[r²SCAN] Y0.5Gd0.5NbO4 (No. 15), configurationally random alloy: average volume per atom = 12.5 Å^3/atom
[r²SCAN+U] Fe2AlMoO6 (R3): heat of formation = -2.15 eV atom⁻¹
[r²SCAN+SOC] strontium tin telluride Sr3SnTe4 (No. 123), conduction electrons (remark: The undoped crystal's own electrons and holes change the coefficient by 10 μV/K or more up to 10¹⁸ per cm³ at 900 K, and the second set's often at heavier doping and lower temperature too. Those values hang on the gap, and on giving electrons and holes the same relaxation time. r2SCAN usually makes a gap too narrow. HSE06 gives these bands a gap of 1.06 eV): max. power factor/τ (T = 300 K) = 19 ×10¹⁰ W/(m K² s), max. power factor/τ (T = 600 K) = 55 ×10¹⁰ W/(m K² s), max. power factor/τ (T = 900 K) = 96 ×10¹⁰ W/(m K² s)
[r²SCAN] W-Al compound W4Al11 (No. 2): absorption cross section per particle volume (C_abs/V) for a small sphere immersed in water, 400 to 700 nm = 8.8 μm²/μm³, absorption cross section per particle volume (C_abs/V) for a small sphere immersed in water, 700 to 1350 nm = 3.8 μm²/μm³
[r²SCAN] yttrium vanadium tin germanide YV6Sn4Ge2 (No. 191): Ge-site Vzz = -12.6 ×10²¹ V/m², asymmetry parameter η of the Ge EFG tensor = 0.00, magnitude of the Ge quadrupole coupling constant = 59.6 MHz, maximum germanium nuclear quadrupole resonance (NQR) frequency = 9.94 MHz
[r²SCAN+SOC] Hf-Fe-Al compound Hf2FeAl (No. 123): mL(Fe) with spins along the c direction = 0.057 μ_B, μ_orb of Fe (spins ∥ a) = 0.040 μ_B
[r²SCAN] La6CO5 (No. 12) (remark: metallic, and in good metals electrons carry most of the heat): K/μ = 1.93, vl = 5.42 km s⁻¹, transverse sound velocity = 3.00 km s⁻¹, Debye sound velocity vD = 3.34 km s⁻¹, ΘD = 382 K, κph,min = 0.94 W/m·K
[HSE06] Cu3TaTe4 (P-43m), I on Te's site (remark: further charges may be stable): (+1/0) level relative to the valence band maximum = 1.21 eV, (+1/0) level's depth below the conduction band minimum = 0.51 eV
[PBEsol] SnGeSc4Te8 (No. 21) (remark: doubtful: it relaxed to a cell whose proportions differ from the given one's by over 8%): heat of formation = -0.83 eV atom⁻¹
[r²SCAN] Ba-Ag compound BaAg5 (No. 191): crystal density = 8.26 g/cm3, energy above the convex hull of competing phases = -10 meV/atom, cohesive energy Ec = 2.89 eV atom⁻¹, DOS at the Fermi level = 0.56 per eV per atom
[HSE06] lithium neodymium titanium oxide LiNdTiO4 (No. 129) (remark: 4f levels left out): calculated Eg (direct) = 4.14 eV
[r²SCAN+U] RbCrAs2O7 (No. 2): shortest As–O bond length = 1.66 Å, shortest Cr–O bond length = 1.97 Å, shortest Rb–O bond length = 2.86 Å
[r²SCAN] V-Ni-Cu compound VNi14Cu (No. 123): μ_V = -0.66 μ_B
[r²SCAN] Ti-Pt-Ag compound Ti8PtAg3 (No. 123): shortest Ti–Pt bond length = 2.73 Å, Ti–Ti nearest-neighbor distance = 2.79 Å, shortest Ti–Ag bond length = 2.89 Å
[r²SCAN] CoNiBe2 (I4/mmm), (211) surface, no spin: surface energy σ = 3.28 J/m²
[r²SCAN+rVV10] barium magnesium bismuth antimonide BaMg2BiSb (No. 156): phonon free energy at 50 K = 24 meV/atom, phonon free energy at 100 K = 18 meV/atom, phonon free energy at 200 K = -8 meV/atom, phonon free energy at 298 K = -44 meV/atom, phonon free energy at 600 K = -200 meV/atom, phonon free energy at 1000 K = -467 meV/atom
[LAK] titanium palladium germanide TiPdGe (No. 189): density of electronic states g(E) within roughly 0.2 eV on either side of the Fermi level = 0.449 states/eV per atom
[r²SCAN] Pb2TiO(SeO3)2ClF (No. 4): elastic constant C11 = 56.2 GPa, elastic constant C12 = 31.4 GPa, elastic constant C13 = 26.8 GPa, elastic constant C22 = 104 GPa, elastic constant C23 = 18.5 GPa, elastic constant C33 = 81.8 GPa
[r²SCAN] SrMgAg2Al2 (P-3m1): Ag 4d orbital occupancy per atom = 9.8, centroid of the occupied Ag 4d PDOS (EF = 0) = -5.61 eV, Al 3p orbital occupancy per atom = 2.9, centroid of the occupied Al 3p PDOS (EF = 0) = -2.34 eV
[r²SCAN+rVV10] CuZn (110)/ML GaTe junction: unrelaxed work of separation W_sep = 0.415 J/m²
[r²SCAN] La-Rh-Pt-Sn compound La3RhPt2Sn3 (No. 189): shortest Rh–Sn bond length = 2.80 Å, shortest Pt–Sn bond length = 2.96 Å, shortest La–Pt bond length = 3.11 Å
[PET-OMat-S (machine-learned potential)] V-Ta-Mn compound V6TaMn (No. 65) (remark: without LO-TO splitting): maximum zone-center phonon frequency (no LO-TO splitting) = 288 cm⁻¹
[r²SCAN+rVV10] F-43m GaP (111)B on a F-43m GaAs (111)A substrate, fit 3 (remark: not checked against measurements): valence band offset ΔEv (positive if lower in GaAs) = -0.45 eV, conduction band offset ΔEc (positive if lower in GaAs) = 0.40 eV
[r²SCAN+rVV10] rubidium indium tantalum chloride RbIn2TaCl8 (No. 10): magnitude of the In quadrupole coupling constant = 170 MHz, maximum indium nuclear quadrupole resonance (NQR) frequency = 26.5 MHz, Ta-site Vzz = -14.8 ×10²¹ V/m², asymmetry parameter η of the Ta EFG tensor = 0.13, magnitude of the Ta quadrupole coupling constant = 1131 MHz, maximum tantalum nuclear quadrupole resonance (NQR) frequency = 242 MHz
[r²SCAN] La-Y-Sc compound La3Y12Sc (No. 123): heat of formation = 0.04 eV atom⁻¹
[r²SCAN] FePd2 (I4/mmm): heat of formation = -0.15 eV atom⁻¹
[r²SCAN] BaSrZnN2 (I4mm): K/μ = 2.21, vl = 4.49 km s⁻¹, transverse sound velocity = 2.39 km s⁻¹, Debye sound velocity vD = 2.67 km s⁻¹, ΘD = 289 K, κph,min = 0.68 W/m·K
[PBEsol] YSc3Pt4Sb4 (P-43m): bulk modulus B0 = 121 GPa
[r²SCAN] potassium sodium tin fluoride KNaSnF6 (No. 149): shortest Sn–F bond length = 1.98 Å, shortest Na–F bond length = 2.29 Å, shortest K–F bond length = 2.67 Å
[r²SCAN] Pt3Al (P4/mbm): energy liberated by reaction with solid Al = 2.26 eV per Al atom, relative mass increase Δm/m0 for the first Al uptake step = 2.2 %
[r²SCAN] La-Mg-Zn compound La2Mg3Zn2 (No. 12): imaginary dielectric function ε2 (interband only) at 0.5 eV = 65, imaginary dielectric function ε2 (interband only) at 0.75 eV = 50, imaginary dielectric function ε2 (interband only) at 1 eV = 47, imaginary dielectric function ε2 (interband only) at 1.25 eV = 34, imaginary dielectric function ε2 (interband only) at 1.5 eV = 29, imaginary dielectric function ε2 (interband only) at 2 eV = 23
[PBE0] θ-Al2O3 (No. 12), H interstitial next to Ga substituting for Al: (+1/-1) level relative to the valence band maximum = 4.72 eV